Simulation summary

| crystal | symmetry | functional | result |
|---|---|---|---|
| Lu2Ni9Al | Cmmm | DFT (r2SCAN) | cell volume V (24 atoms) 315.8 Å³ |
| Nb3W2Mo3 | Immm | MACE-MPA-0 (machine-learned potential) | unit-cell volume 266.9 Å³; number of atoms in the cell 16 |
| WC-type HfS | P-6m2 | MACE-MPA-0 (machine-learned potential) | volume of the unit cell (2 atoms) 34.32 Å³ |
| mercury(II) tungstate | C2/c | r²SCAN+rVV10 | cell volume (24 atoms) 319.9 Å³ |